[GGA-PBEsol] Mn-Tl compound MnTl12 (Im-3, No. 204) (remark: another spin order may be lower): magnetic moment = 3.86 μB per formula unit
[LAK] Heusler VRu2Si (remark: not the ground state): magnetic moment = 1.0 μB per formula unit
[r²SCAN] barium calcium iron nitride (BaCaFeN2) (C2/m, No. 12): magnetic moment = 0.00 μB per formula unit
[r²SCANh] CsRb2Hf3Ge3TaO16 (Cmc2_1, No. 36): magnetic moment = 0.00 μB per formula unit